Formula & Space group & Functional & Average Bader volume per Ag atom [Å3] & Average Bader volume per Sr atom [Å3] & Average Bader volume per O atom [Å3] \\
\hline
Sr$_2$AgO$_3$ & Immm, No. 71 & r2SCAN & 16.8 & 16.6 & 14.6 \\